EuSrHfZrO₆ [F4̄3m, #216] was studied in PET-OMat-S (machine-learned potential), where its conventional cell volume equals 572.8 Å³ and its number of atoms in the cell equals 40.
NbTe₂ [Cm, #8] was studied in HSE06+D3(BJ), where its unit-cell volume equals 145.0 Å³, its number of formula units Z equals 2 and its volume per atom equals 24.17 Å³.
Si₃GeN₄O₂ [P1, #1] was studied in MACE-MPA-0+D3(BJ) (machine-learned potential), where its unit cell volume equals 123.5 Å³, its number of formula units Z equals 1 and its volume per atom equals 12.35 Å³.
S [C2] was studied in vdW-DF-cx (remark: doubtful: it relaxed to a cell whose proportions differ from the given one's by over 8%), where its volume of the unit cell (6 atoms) equals 127.2 Å³.
SrCuPdF₆ [P312, #149] was studied in r²SCAN, where its unit cell volume (9 atoms) equals 135.1 Å³ and its volume per atom equals 15.01 Å³.
L12 PdAu3 [Pm-3m] was studied in PET-OMAD-S (machine-learned potential), where its unit cell volume equals 65.05 Å³ and its number of formula units Z equals 1.
Within LDA, AgSn₂ [Fm3̄m, #225] is found to have a cell volume of 288.7 Å³, a number of atoms in the cell of 12 and a volume per atom of 24.06 Å³.
hexagonal close-packed Ir was studied in TPSS, where its unit cell volume (2 atoms) equals 28.79 Å³.
Within PBEsol, ordered CdSe₀.₂Te₀.₈ [I4̄m2, #119] is found to have a volume of the conventional unit cell of 661.0 Å³ and a number of atoms in the cell of 20.
Within optB86b-vdW, Cu₂CdI₄ [C2/m, #12] is found to have a unit cell volume of 431.1 Å³ and a number of formula units Z of 2.
Within r²SCAN, Y₂Zn₂TaN₅ [P2₁/m, #11] is found to have a conventional cell volume (20 atoms) of 271.2 Å³ and a volume per atom of 13.56 Å³.
Pt₄GeSi [P6̄m2, #187] was studied in PBE, where its unit cell volume equals 93.49 Å³, its number of formula units Z equals 1 and its volume per atom equals 15.58 Å³.
Ba₂Os₂Cu₄As₃P₂ [I4/mmm, #139] was studied in r²SCAN, where its cell volume (Z = 2) equals 502.1 Å³.
Within GFN1-xTB (tight binding), In2Ga2P3As [R3m] is found to have a conventional cell volume (hexagonal axes, 24 atoms) of 586.1 Å³ and a volume per atom of 24.42 Å³.
SbNbS4 [I-4] was studied in PBE+D3(BJ), where its unit-cell volume equals 324.7 Å³ and its number of formula units Z equals 2.
Within HSE12s, Cs₂AgAuTe₂ [Amm2, #38] is found to have a unit cell volume of 451.0 Å³ and a number of atoms in the cell of 12.